First-principles data

With r2SCAN meta-GGA, we obtain for PdAu2Sn4 (space group R-3m) a computed band gap including spin-orbit coupling of 0.00 eV.
Calculations on Bi2Cu3O8 (space group P21/c) with HSE06 hybrid DFT yield a computed band gap including spin-orbit coupling of 0.00 eV.
With r2SCAN meta-GGA, we obtain for the Zr-Ir-Cu compound Zr₃IrCu₂ (space group Cmmm) a computed band gap including spin-orbit coupling of 0.00 eV.
With r2SCAN meta-GGA, we obtain for the Rh-Pt-Al compound Rh₂PtAl₃ (space group P4/mmm) a computed band gap including spin-orbit coupling of 0.00 eV.
Calculations on CaPd₂Sb₂ (calcium palladium antimonide) (space group I4/mmm) with HSE06 hybrid DFT yield a computed band gap including spin-orbit coupling of 0.00 eV.
With r²SCAN+rVV10, we obtain for Ba₂AuS (barium gold sulfide) (space group Pmmn) a computed band gap including spin-orbit coupling of 0.00 eV.
With r2SCAN meta-GGA, we obtain for Zr2Sn3 (space group C2/m) a computed band gap including spin-orbit coupling of 0.00 eV.
With HSE06 hybrid DFT, we obtain for Ba3Bi5 (space group Fdd2) a computed band gap including spin-orbit coupling of 0.00 eV.
With r2SCAN meta-GGA, we obtain for Sc₂ZrNiIr₂Al₃ (space group Amm2) a computed band gap including spin-orbit coupling of 0.00 eV.
With r2SCAN meta-GGA, we obtain for the La-Mg-Sn compound LaMgSn (space group P4/nmm) a computed band gap including spin-orbit coupling of 0.00 eV.
Calculations on CmHSe (space group P-6m2) with r2SCAN meta-GGA yield a computed band gap including spin-orbit coupling of 1.62 eV.
With HSE06 hybrid DFT, we obtain for a random alloy of Hg0.886Zn0.114Te (space group F-43m) a computed band gap including spin-orbit coupling of 0.00 eV and a computed Eg bowing factor of 0.23 eV.
With HSE06 hybrid DFT, we obtain for a random alloy of Al₀.₈₈₉In₀.₁₁₁As (space group F-43m) a computed band gap including spin-orbit coupling of 1.98 eV, a computed direct gap Eg^dir of 2.60 eV and a computed Eg bowing factor of 0.12 eV.
Calculations on the Ta-Nb-Al compound TaNbAl₆ (space group P4/mmm) with r2SCAN meta-GGA yield a computed band gap including spin-orbit coupling of 0.00 eV.
Calculations on Nb2Te3 (space group C2/m) with HSE06 hybrid DFT yield a computed band gap including spin-orbit coupling of 0.00 eV.
With r2SCAN meta-GGA, we obtain for the Ca-Ni-Pd-Sn compound Ca₂Ni₃PdSn₄ (space group P-4m2) a computed band gap including spin-orbit coupling of 0.00 eV.
With HSE06 hybrid DFT, we obtain for a random alloy of Zn₀.₂₅Mg₀.₇₅SiP₂ (space group I-42d) a computed band gap including spin-orbit coupling of 2.01 eV and a computed Eg bowing factor of -0.08 eV.
Calculations on PtInSb (space group F-43m) with HSE06 hybrid DFT yield a computed band gap including spin-orbit coupling of 0.00 eV.
Calculations on the Sr-Cu-Au-Sn compound SrCuAu₄Sn₂ (space group R-3m) with r2SCAN meta-GGA yield a computed band gap including spin-orbit coupling of 0.00 eV.
Calculations on CaTa₄S₈ (calcium tantalum sulfide) (space group P6₃/mmc) with HSE06 hybrid DFT yield a computed band gap including spin-orbit coupling of 0.00 eV.
With r²SCANh, we obtain for Pb₈Ti₁₅TcO₃₉N (space group Cm) a computed band gap including spin-orbit coupling of 2.02 eV, a density of 5.90 g/cm³ and a formation energy with respect to competing phases of 71 meV atom⁻¹.
Calculations on CoRhTe4 (space group P21/c) with r2SCAN meta-GGA yield a computed band gap including spin-orbit coupling of 0.00 eV.
Calculations on HfZr2Ni2 (space group P4/mbm) with r2SCAN meta-GGA yield a computed band gap including spin-orbit coupling of 0.00 eV.
Calculations on V₂CTe₂ (space group R-3m) with HSE06 hybrid DFT yield a computed band gap including spin-orbit coupling of 0.00 eV.
With r2SCAN meta-GGA, we obtain for the Ti-Pd-Pt compound Ti₂Pd₂Pt (space group Cmcm) a computed band gap including spin-orbit coupling of 0.00 eV.
With r2SCAN meta-GGA, we obtain for the Pd-Ag-Au compound Pd₃Ag₄Au (space group Immm) a computed band gap including spin-orbit coupling of 0.00 eV.
Calculations on the Mg-Au-Sn compound Mg₈Au₂Sn (space group Cm) with r2SCAN meta-GGA yield a computed band gap including spin-orbit coupling of 0.00 eV.
Calculations on La₆BiAs₂S₃ (space group C2/m) with r²SCAN+rVV10 yield a computed band gap including spin-orbit coupling of 0.00 eV.
Calculations on CaYbCu₂Sb₂ (calcium ytterbium copper antimonide) (space group P-3m1) with HSE06 hybrid DFT yield a computed band gap including spin-orbit coupling of 0.00 eV.
With r2SCAN meta-GGA, we obtain for Hf₂V₃Ge (hafnium vanadium germanide) (space group P6₃/mmc) a computed band gap including spin-orbit coupling of 0.00 eV.
Calculations on C14 TaCo₂ with r2SCAN meta-GGA yield a computed band gap including spin-orbit coupling of 0.00 eV.
With r²SCAN+rVV10, we obtain for Ca₆Sn₂NSe (space group Fm-3m) a computed band gap including spin-orbit coupling of 0.00 eV.